First-principles data

PBEsol, with HSE06's band energies run on TiCu2Ag2S4 in I-42m, carriers: both finished: best-axis electron mobility from a full-matrix-element calculation = 59 cm² V⁻¹ s⁻¹, electron mobility perpendicular to the c axis in a tetragonal, trigonal or hexagonal crystal = 57 cm² V⁻¹ s⁻¹, mobility of electrons along the unique axis c of a uniaxial crystal = 59 cm² V⁻¹ s⁻¹, product of the electron mobility and the 3/2 power of the relative DOS effective mass = 18 cm² V⁻¹ s⁻¹, electron momentum relaxation time = 16 fs, magnitude of the thermoelectric power α for electron doping of 10¹⁸ cm⁻³ within that model = 400 uV/K
r2SCAN+U+rVV10 run on ZrCuI6 in C2 finished: highest spin moment in any atom-centred sphere = 0.28 μ_B
r2SCAN meta-GGA run on Fe in P63/mmc finished: real part ε_1 of the complex permittivity for 633 nm light = -3.5, imaginary permittivity ε″ at 633 nm = 17
r2SCAN meta-GGA run on cubic TmH2 finished: free-carrier plasma frequency = 5.1 eV, root mean square electron velocity on the Fermi surface = 0.75 ×10⁶ m/s, spin-summed density of states at the Fermi energy = 0.19 per eV per atom, λ = 0.32, electron–phonon transport coupling constant λ_tr = 0.41, phonon energy at which the cumulative transport electron-phonon coupling reaches half its total = 15 meV
DFT (PBEsol) run on CdCa3 in Cmcm finished: volume per atom = 35 Å3/atom
r2SCAN+U run on Hg3MoSe2F6 in P-1 finished: electron density-of-states effective mass = 0.59 m₀, effective density of states at the conduction band edge at 300 K = 1.1e+19 cm^-3, energy distance to the next-lowest conduction band with the same spin orientation = 0.46 eV, energy offset to the CBM of the other spin channel = 0.02 eV, effective mass (holes) = 4.4 m₀, m*_DOS,h = 2.5 m₀
r2SCAN meta-GGA run on TaSnGaO6 in P-31c, Sn-119 Mossbauer data finished: tin isomer shift referenced to SnO2 or CaSnO3 = 0.01 mm/s, Sn quadrupole splitting = 0.04 mm/s, EFG V_zz (Sn) = -0.44 ×10²¹ V/m², tin electric field gradient (EFG) asymmetry parameter = 0.00
HSE06 hybrid DFT run on Mo3Se2S4 in P-6m2 finished: theoretical energy band gap = 1.2 eV
HSE06 hybrid DFT run on Y2WO6 in P212121, Zr on Y's site, site 4a at 0.02 0.1 0.47 (remark: further charges may be stable) finished: transition level ε(1+/0) measured from the VBM = 4.07 eV, transition level ε(1+/0) measured down from the CBM = 0.92 eV
r2SCAN with HSE06 band edges run on ZnSiAsP in Cc, O_P defect finished: ZPL (h⁺ capture at q = -1) = 0.93 eV, lattice relaxation energy for hole capture by the -1 charge state = 0.51 eV, average phonon energy for hole capture in charge state -1 = 15 meV, lower bound to the Huang-Rhys S factor for hole capture at a centre in charge state -1 = 33.2, classical barrier for nonradiative hole capture in charge state -1 = 0.09 eV, luminescence band maximum for radiative capture of a hole by the defect with charge -1 = 0.42 eV
r2SCAN meta-GGA run on GaCoZr4 in P4/mcc (remark: elastically unstable) finished: density ρ = 7.02 g/cm^3
r2SCAN meta-GGA run on Co2SrSi in R-3m finished: magnitude of the Co quadrupole coupling constant = 44.7 MHz, highest Co NQR frequency = 9.58 MHz, EFG V_zz (Si) = 5.27 ×10²¹ V/m², silicon electric field gradient (EFG) asymmetry parameter = 0.00
HSE06 + spin-orbit coupling run on Cu2ZrTeS2 in C2/m finished: thermopower of the undoped material at 300 K assuming DOS-proportional scattering = 716 uV/K, thermopower of the undoped material at 600 K assuming DOS-proportional scattering = 442 uV/K, thermopower of the undoped material at 900 K assuming DOS-proportional scattering = 343 uV/K
r2SCAN meta-GGA run on BiTi6Sb in Amm2 finished: electronic DOS at the Fermi energy = 0.66 per eV per atom
r2SCAN with HSE06 band edges run on Na2Cu2ZrS4 in C2/m, Al on Zr's site, in the growth that favours it most finished: E_form (E_F at midgap) = 1.00 eV
r2SCAN meta-GGA run on Nb2Li8O9 in P-1 finished: conduction-band Fröhlich electron–phonon coupling constant = 4.43, electron polaron binding energy = 393 meV, average LO phonon energy = 82 meV
r2SCAN+rVV10 shifted to the HSE06 gap run on Ga2MgTe3Se in P1 finished: theoretical absorption threshold measured from the band-gap energy = 0.12 eV, direct absorption edge (α = 10 μm⁻¹) = 2.80 eV, coefficient of direct absorption for 589 nm light = 0.00 per μm, theoretical maximum power conversion efficiency of a 0.5 μm thick solar cell from direct absorption = 12.2 %
r2SCAN+D3(BJ) run on AlAuSSe in Pm finished: lowest zone-centre optic mode frequency (negative when imaginary) = 48.94 cm-1
r2SCAN+rVV10 run on C11H18N4O2S2 in P-1 finished: nitrogen 2p occupation number per atom = 2.9, N 2p-band center vs. VBM (occupied states) = -5.36 eV, sulfur 3p occupation number per atom = 4.0, S 3p-band center vs. VBM (occupied states) = -2.47 eV
HSE06 hybrid DFT run on Sr3Mn2O8 in R-3m, (0001) surface, ending in Sr over 3 O, from the bulk band edges finished: conduction band minimum below the vacuum level = 1.1 eV
r2SCAN meta-GGA run on Ti2Nb2CN2 in Imm2 finished: volume per atom = 12 Å3/atom
r2SCAN+rVV10 run on As2Sb2Te3 in R-3m finished: density ρ = 6.435 g/cm^3, average distance from each atom to its closest neighbor = 2.909 angstrom, length of lattice vector a = 4.141 angstrom, unit-cell parameter c = 40.46 angstrom, ⟨d⟩ from the As site to its 3 NNs = 2.660 angstrom
r2SCAN-L run on ordered Zr0.5Ti0.5Te2 in P2/m, +1.2% biaxial strain parallel to (100) finished: density of states within about 0.2 eV of the Fermi energy = 0.341 states/eV per atom
DFT (PBEsol) run on Zn2BeO3 in Cmc21 finished: isotropic average of the lattice thermal conductivity tensor at 300 K = 19.42 W/(m·K), orientation-averaged phonon thermal conductivity at 300 K for isotopically pure material = 20.61 W/(m·K)
HSE06 + spin-orbit coupling run on N2H9InP2O8 in Fdd2, holes (remark: The holes are so heavy that they may hop rather than move in bands, which the calculation assumes) finished: maximum power factor divided by relaxation time at 300 K = 7.5 ×10¹⁰ W/(m K² s), maximum power factor divided by relaxation time at 600 K = 7.9 ×10¹⁰ W/(m K² s)
r2SCAN meta-GGA run on ZnPd6Sr2Si in C2/m finished: theoretical energy band gap = 0.0 eV
r2SCAN with HSE06 band edges run on reidite (ZrSiO4), V_O defect finished: N_unpaired (q = +2) = 0.00, N_unpaired (q = 0) = 0.00, N_unpaired (q = -1) = 1
r2SCAN+rVV10 run on Im-3m Na(110) on Pm-3m VTc(110) finished: ideal work of separation = 1.45 J/m2, shortest interatomic distance across the interface = 2.93 angstrom, work function of Na minus that of VTc = -1.92 eV
HSE06 hybrid DFT run on HfIn2SiO7 in Cm, +0.8% [001] uniaxial strain finished: theoretical direct band gap = 4.493 eV, energy relative to the unstrained structure = 0.241 meV per atom, uniaxial stress (tension positive) = 0.862 GPa
r2SCAN+rVV10 run on La4BiTeS2 in Imma finished: electronic DOS at the Fermi energy = 0.50 per eV per atom
PBE0 run on monoclinic HfO2 in P21/c, Ca on Hf's site next to In on Hf's site (remark: the host may rearrange around Ca_Hf–In_Hf(-1)) finished: transition level ε(1-/3-) measured from the VBM = 2.06 eV
r2SCAN+U+rVV10 run on VRb3Br6 in P21/c finished: EFG V_zz (V) = 7.15 ×10²¹ V/m², vanadium electric field gradient (EFG) asymmetry parameter = 0.14, magnitude of the V quadrupole coupling constant = 8.99 MHz, highest V NQR frequency = 1.92 MHz